Simulation summary

orthorhombic YCuAg2 (Cmcm, #63) by r²SCAN => electrons per atom (filled shells, Y 4d) 2.2, band centre from the Fermi level (filled shells, Y 4d) -2.30 eV, electrons per atom (filled shells, Cu 3d) 9.8, band centre from the Fermi level (filled shells, Cu 3d) -2.98 eV, electrons per atom (filled shells, Ag 4d) 9.8, band centre from the Fermi level (filled shells, Ag 4d) -5.15 eV
orthorhombic GdRuB2 (Pnma, #62) by r²SCAN => electrons per atom (filled shells, Gd 5d) 2.1, band centre from the Fermi level (filled shells, Gd 5d) -2.84 eV, electrons per atom (filled shells, Gd 4f) 7.1, band centre from the Fermi level (filled shells, Gd 4f) -4.33 eV, electrons per atom (filled shells, Ru 4d) 7.1, band centre from the Fermi level (filled shells, Ru 4d) -2.69 eV
monoclinic LiGd(CO3)2 (C2/c, #15) by r²SCAN => electrons per atom (filled shells, Gd 5d) 1.1, band centre from the valence band top (filled shells, Gd 5d) -4.04 eV, electrons per atom (filled shells, Gd 4f) 7.1, band centre from the valence band top (filled shells, Gd 4f) -3.02 eV, electrons per atom (filled shells, C 2p) 1.4, band centre from the valence band top (filled shells, C 2p) -6.08 eV
LaY2Ru (Cmcm) by r²SCAN => electrons per atom (filled shells, La 5d) 2.4, band centre from the Fermi level (filled shells, La 5d) -1.74 eV, electrons per atom (filled shells, La 4f) 0.2, band centre from the Fermi level (filled shells, La 4f) -1.66 eV, electrons per atom (filled shells, Y 4d) 1.9, band centre from the Fermi level (filled shells, Y 4d) -1.56 eV
orthorhombic Y6Ru2Ag (Immm, #71) by r²SCAN => electrons per atom (filled shells, Y 4d) 2.0, band centre from the Fermi level (filled shells, Y 4d) -1.56 eV, electrons per atom (filled shells, Ru 4d) 7.6, band centre from the Fermi level (filled shells, Ru 4d) -2.04 eV, electrons per atom (filled shells, Ag 4d) 9.7, band centre from the Fermi level (filled shells, Ag 4d) -4.99 eV
triclinic C10H16N2O9S3 (P-1, #2) by r2SCAN+rVV10 => electrons per atom (filled shells, N 2p) 3.4, band centre from the valence band top (filled shells, N 2p) -5.29 eV, electrons per atom (filled shells, S 3p) 1.6, band centre from the valence band top (filled shells, S 3p) -6.22 eV
Au2Sb (Cmcm) by r²SCAN => electrons per atom (filled shells, Au 5d) 9.7, band centre from the Fermi level (filled shells, Au 5d) -4.59 eV, electrons per atom (filled shells, Sb 5s) 1.8, band centre from the Fermi level (filled shells, Sb 5s) -9.37 eV, electrons per atom (filled shells, Sb 5p) 3.4, band centre from the Fermi level (filled shells, Sb 5p) -3.67 eV
tetragonal Zr2Pd2GaBi (I-42d, #122) by r²SCAN => electrons per atom (filled shells, Ga 4p) 2.5, band centre from the valence band top (filled shells, Ga 4p) -1.84 eV, electrons per atom (filled shells, Bi 6s) 1.6, band centre from the valence band top (filled shells, Bi 6s) -11.68 eV, electrons per atom (filled shells, Bi 6p) 3.6, band centre from the valence band top (filled shells, Bi 6p) -3.22 eV
monoclinic C6H10Cl6O2 (P21/c, #14) by r2SCAN+rVV10 => electrons per atom (filled shells, Cl 3p) 5.1, band centre from the valence band top (filled shells, Cl 3p) -3.09 eV
tetragonal Cs2ReCl5F (I4mm, #107) by r2SCAN+rVV10 => electrons per atom (filled shells, Cs 5p) 6.0, band centre from the valence band top (filled shells, Cs 5p) -7.14 eV, electrons per atom (filled shells, Re 5d) 4.8, band centre from the valence band top (filled shells, Re 5d) -3.08 eV, electrons per atom (filled shells, Cl 3p) 5.5, band centre from the valence band top (filled shells, Cl 3p) -2.86 eV
Ce2AmN3 (Immm) by r²SCAN => electrons per atom (filled shells, Ce 5d) 1.7, band centre from the Fermi level (filled shells, Ce 5d) -2.80 eV, electrons per atom (filled shells, Ce 4f) 1.0, band centre from the Fermi level (filled shells, Ce 4f) -1.24 eV, electrons per atom (filled shells, Am 6d) 1.4, band centre from the Fermi level (filled shells, Am 6d) -2.65 eV
monoclinic Ag7Au4Sb (C2/m, #12) by r²SCAN => electrons per atom (filled shells, Sb 5p) 3.7, band centre from the Fermi level (filled shells, Sb 5p) -3.82 eV
LaSc2Fe9 (R-3m) by r²SCAN => electrons per atom (filled shells, Fe 3d) 6.8, band centre from the Fermi level (filled shells, Fe 3d) -2.21 eV
cubic PtSnTe (P213, #198) by r²SCAN => electrons per atom (filled shells, Te 5s) 1.8, band centre from the valence band top (filled shells, Te 5s) -11.79 eV, electrons per atom (filled shells, Te 5p) 4.2, band centre from the valence band top (filled shells, Te 5p) -3.49 eV
orthorhombic Mn2C (Pnnm, #58) by r²SCAN => electrons per atom (filled shells, Mn 3d) 5.6, band centre from the Fermi level (filled shells, Mn 3d) -2.56 eV, electrons per atom (filled shells, C 2p) 3.5, band centre from the Fermi level (filled shells, C 2p) -5.16 eV
hexagonal Y3AgSiSe7 (P63, #173) by r²SCAN => electrons per atom (filled shells, Ag 4d) 9.7, band centre from the valence band top (filled shells, Ag 4d) -3.99 eV, electrons per atom (filled shells, Y 4d) 1.7, electrons per atom (filled shells, Si 3p) 2.3, electrons per atom (filled shells, Se 4p) 4.7, band centre from the valence band top (filled shells, Se 4p) -2.42 eV
trigonal Ca6N3Br2Cl (P-3m1, #164) by r²SCAN => electrons per atom (filled shells, N 2p) 4.9, band centre from the valence band top (filled shells, N 2p) -0.38 eV, electrons per atom (filled shells, Br 4p) 5.7, band centre from the valence band top (filled shells, Br 4p) -3.91 eV, electrons per atom (filled shells, Cl 3p) 5.8, band centre from the valence band top (filled shells, Cl 3p) -4.70 eV
orthorhombic TlMnVSe3 (Cmcm, #63) by r²SCAN => electrons per atom (filled shells, Tl 6s) 1.9, band centre from the Fermi level (filled shells, Tl 6s) -5.06 eV, electrons per atom (filled shells, Tl 6p) 1.0, electrons per atom (filled shells, Mn 3d) 5.4, band centre from the Fermi level (filled shells, Mn 3d) -2.91 eV, electrons per atom (filled shells, V 3d) 3.7
monoclinic Ni2VSe3 (P21/m, #11) by r2SCAN+rVV10 => electrons per atom (filled shells, Ni 3d) 8.8, band centre from the Fermi level (filled shells, Ni 3d) -2.13 eV, electrons per atom (filled shells, V 3d) 3.9, band centre from the Fermi level (filled shells, V 3d) -2.23 eV, electrons per atom (filled shells, Se 4p) 4.5, band centre from the Fermi level (filled shells, Se 4p) -3.91 eV
orthorhombic Pb2CdPtO6 (Cmmm, #65) by r²SCAN => electrons per atom (filled shells, Pb 6s) 1.1, band centre from the Fermi level (filled shells, Pb 6s) -8.07 eV, electrons per atom (filled shells, Pb 6p) 0.9, band centre from the Fermi level (filled shells, Pb 6p) -4.77 eV, electrons per atom (filled shells, Cd 4d) 9.9, band centre from the Fermi level (filled shells, Cd 4d) -7.56 eV
trigonal Ba2La3Ti3NbO15 (P3c1, #158) by r²SCAN => electrons per atom (filled shells, Ba 5p) 5.9, band centre from the valence band top (filled shells, Ba 5p) -10.26 eV, electrons per atom (filled shells, La 5d) 1.1, band centre from the valence band top (filled shells, La 5d) -2.52 eV, electrons per atom (filled shells, La 4f) 0.2, band centre from the valence band top (filled shells, La 4f) -1.52 eV
monoclinic CeIn3Br6 (P21/c, #14) by r2SCAN+U => electrons per atom (filled shells, Br 4p) 5.4, band centre from the valence band top (filled shells, Br 4p) -2.40 eV
monoclinic La3Au2Ge4 (C2/m, #12) by r²SCAN => electrons per atom (filled shells, La 5d) 2.1, band centre from the Fermi level (filled shells, La 5d) -2.50 eV, electrons per atom (filled shells, La 4f) 0.2, band centre from the Fermi level (filled shells, La 4f) -2.00 eV, electrons per atom (filled shells, Au 5d) 9.5, band centre from the Fermi level (filled shells, Au 5d) -5.37 eV
Mg14ZnMnO16 (Pmmm) by r2SCAN+U => electrons per atom (filled shells, Zn 3d) 9.9, band centre from the valence band top (filled shells, Zn 3d) -5.93 eV, electrons per atom (filled shells, Mn 3d) 5.2, band centre from the valence band top (filled shells, Mn 3d) -2.62 eV, electrons per atom (filled shells, O 2p) 5.5, band centre from the valence band top (filled shells, O 2p) -3.96 eV
monoclinic Tl2U3MoO12 (C2/m, #12) by r2SCAN+U => electrons per atom (filled shells, Tl 6s) 1.9, band centre from the valence band top (filled shells, Tl 6s) -4.10 eV, electrons per atom (filled shells, Tl 6p) 0.4, band centre from the valence band top (filled shells, Tl 6p) -3.48 eV, electrons per atom (filled shells, U 6d) 1.7, band centre from the valence band top (filled shells, U 6d) -4.46 eV
hexagonal Sc4AlC2S (P-6m2, #187) by r²SCAN => electrons per atom (filled shells, Sc 3d) 1.7, band centre from the Fermi level (filled shells, Sc 3d) -2.32 eV, electrons per atom (filled shells, Al 3p) 2.3, band centre from the Fermi level (filled shells, Al 3p) -1.54 eV, electrons per atom (filled shells, C 2p) 3.5, band centre from the Fermi level (filled shells, C 2p) -1.74 eV
tetragonal BaIrGa (P4/nmm, #129) by r2SCAN+rVV10 => electrons per atom (filled shells, Ba 5p) 5.9, band centre from the Fermi level (filled shells, Ba 5p) -13.78 eV, electrons per atom (filled shells, Ir 5d) 8.2, band centre from the Fermi level (filled shells, Ir 5d) -2.46 eV, electrons per atom (filled shells, Ga 4s) 1.4, band centre from the Fermi level (filled shells, Ga 4s) -6.33 eV
Nb2Pd3 (I4/mmm) by r²SCAN => electrons per atom (filled shells, Nb 4d) 4.1, band centre from the Fermi level (filled shells, Nb 4d) -2.33 eV, electrons per atom (filled shells, Pd 4d) 9.2, band centre from the Fermi level (filled shells, Pd 4d) -3.41 eV
MgPdIn2 (Cmcm) by r²SCAN => electrons per atom (filled shells, Pd 4d) 9.4, band centre from the Fermi level (filled shells, Pd 4d) -3.48 eV, electrons per atom (filled shells, In 5s) 1.2, band centre from the Fermi level (filled shells, In 5s) -5.80 eV, electrons per atom (filled shells, In 5p) 2.4, band centre from the Fermi level (filled shells, In 5p) -3.27 eV
triclinic Tl2URu3O12 (P1, #1) by r²SCAN => electrons per atom (filled shells, Tl 6s) 1.7, band centre from the Fermi level (filled shells, Tl 6s) -3.67 eV, electrons per atom (filled shells, Tl 6p) 0.5, band centre from the Fermi level (filled shells, Tl 6p) -3.18 eV, electrons per atom (filled shells, U 6d) 1.7, band centre from the Fermi level (filled shells, U 6d) -4.08 eV
monoclinic MnCu5Au6 (P2/m, #10) by r²SCAN => electrons per atom (filled shells, Mn 3d) 5.5, band centre from the Fermi level (filled shells, Mn 3d) -3.54 eV, electrons per atom (filled shells, Cu 3d) 9.8, band centre from the Fermi level (filled shells, Cu 3d) -2.53 eV, electrons per atom (filled shells, Au 5d) 9.7, band centre from the Fermi level (filled shells, Au 5d) -4.94 eV
orthorhombic La6Ni3Sn14 (Pmm2, #25) by r²SCAN => electrons per atom (filled shells, Sn 5s) 1.4, band centre from the Fermi level (filled shells, Sn 5s) -7.33 eV, electrons per atom (filled shells, Sn 5p) 2.6, band centre from the Fermi level (filled shells, Sn 5p) -2.68 eV